Computed values

Task: estimate the r²SCAN+U result for monoclinic MoHfO4 [C2/m].
Answer: cell volume V (Z = 2) 145.6 Å³

Task: estimate the r²SCAN+U result for NiPdF4 [Pmn21].
Answer: cell volume V (Z = 12) 896.4 Å³ and volume per atom 12.45 Å³

Q: What does PBEsol give for tetragonal In5CoLa [P4/mmm]?
A: The cell volume V is 159.1 Å³ and the number of atoms in the cell is 7.

Q: What does r2SCAN give for cubic CuLiO2 [Fd-3m]?
A: The cell volume V (Z = 16) is 546.6 Å³.

Task: estimate the MACE-MPA-0 (machine-learned potential) result for Ti2SiN [R-3m].
Answer: cell volume V (hexagonal axes) 152.7 Å³ and number of formula units Z 3

Q: What does r²SCAN+rVV10 give for monoclinic InNa2AsTe4 [P2/m]?
A: The cell volume V (8 atoms) is 231.1 Å³.

Task: estimate the SevenNet-0 (machine-learned potential) result for cubic NbTa3Na4O12 [Im-3m].
Answer: cell volume V 507.7 Å³ and number of formula units Z 2

Task: estimate the r2SCAN result for ScZrSi2 [Pmn21].
Answer: cell volume V (8 atoms) 142.7 Å³ and volume per atom 17.84 Å³

Q: What does PET-MAD-S 1.6 (machine-learned potential) give for trigonal ZnCdTe2 [P3m1]?
A: The cell volume V is 127.0 Å³ and the number of atoms in the cell is 4.

Q: What does r²SCAN+rVV10 give for trigonal Cm2SiI2 [P-3m1]?
A: The cell volume V is 168.4 Å³, the number of atoms in the cell is 5 and the volume per atom is 33.68 Å³.

Q: What does r2SCAN give for orthorhombic RhRa2O5 [Pnma]?
A: The cell volume V (Z = 4) is 507.8 Å³.

Task: estimate the rev-vdW-DF2 result for monoclinic Li2CO3.
Answer: cell volume V (Z = 4) 235.0 Å³

Q: What does r2SCAN give for tetragonal SnRuFeMn [I-4m2]?
A: The cell volume V (Z = 2) is 119.1 Å³ and the volume per atom is 14.89 Å³.

Q: What does PBEsol give for monoclinic Hf2SSe3 [C2]?
A: The cell volume V is 731.6 Å³ and the number of formula units Z is 4.

Task: estimate the PBE result for cubic Ru2WLi [Fm-3m].
Answer: cell volume V 220.2 Å³, number of formula units Z 4 and volume per atom 13.77 Å³

Task: estimate the HSE06 result for monoclinic Ir3Co5Ti4 [Pm] (remark: doubtful: it relaxed to a cell whose proportions differ from the given one's by over 8%).
Answer: cell volume V 154.1 Å³, number of formula units Z 1 and volume per atom 12.84 Å³

Q: What does r²SCAN+U give for monoclinic PuPO4 [P21/c]?
A: The cell volume V is 296.6 Å³ and the number of formula units Z is 4.

Q: What does r2SCAN give for orthorhombic InGdBa2Se5 [Cmc21]?
A: The cell volume V is 1103 Å³ and the number of formula units Z is 4.

Task: estimate the r2SCAN result for tetragonal USiO4 [I41/amd].
Answer: cell volume V 305.8 Å³, number of atoms in the cell 24 and volume per atom 12.74 Å³

Task: estimate the rev-vdW-DF2 result for rhombohedral AgBiC2O6 [R3m].
Answer: cell volume V (hexagonal axes, 30 atoms) 359.1 Å³

Q: What does r2SCAN give for Cs2CoS3 [C2/m]?
A: The cell volume V is 795.1 Å³, the number of atoms in the cell is 24 and the volume per atom is 33.13 Å³.

Task: estimate the HSE06+D3(BJ) result for triclinic Al2CdZnCl8 [P1].
Answer: cell volume V (12 atoms) 310.4 Å³

Q: What does r2SCAN give for YNiAs [P63/mmc]?
A: The cell volume V is 108.8 Å³ and the number of formula units Z is 2.

Q: What does r2SCAN give for Hf3SiO8 [Cm]?
A: The cell volume V is 253.7 Å³, the number of atoms in the cell is 24 and the volume per atom is 10.57 Å³.

Q: What does r2SCAN give for orthorhombic CuNb4 [Fmmm]?
A: The cell volume V is 336.2 Å³, the number of atoms in the cell is 20 and the volume per atom is 16.81 Å³.

Q: What does r2SCAN give for rhombohedral InNaS2 [R-3m]?
A: The cell volume V (hexagonal axes, 12 atoms) is 251.8 Å³.

Task: estimate the r2SCAN result for rhombohedral Zn2AgCa [R3m].
Answer: cell volume V (hexagonal axes, Z = 3) 254.7 Å³ and volume per atom 21.23 Å³

Q: What does r²SCAN+D4 give for cubic Laves phase Rh2Ho?
A: The cell volume V is 411.4 Å³, the number of atoms in the cell is 24 and the volume per atom is 17.14 Å³.

Q: What does r²SCAN+U give for monoclinic CeBaCl4 [C2/c]?
A: The cell volume V is 725.0 Å³, the number of atoms in the cell is 24 and the volume per atom is 30.21 Å³.

Task: estimate the PBEsol result for hexagonal AgCo [P-6m2].
Answer: cell volume V 27.51 Å³ and number of atoms in the cell 2

Task: estimate the r2SCAN result for orthorhombic Al2NiCo [Pmma].
Answer: cell volume V 91.94 Å³ and number of atoms in the cell 8

Q: What does PBE give for Cd2BeSeTe2 [I-4m2]?
A: The cell volume V (12 atoms) is 349.3 Å³.